| Formula | Space group | Case | Functional | Cubic forces at classical thermal displacements percent of harmonic | Four phonon percent of heat carrying phonons scattering | Tunnelling percent of conductivity |
|---|---|---|---|---|---|---|
| CaGeS<sub>2</sub> | Pmc2<sub>1</sub>, No. 26 | temp. 600 K | r2SCAN meta-GGA | 28 | 16 | 22 |
| Ni4Nb2O9 | Pbcn | at 600 K | r2SCAN+U | 22 | 8 | 29 |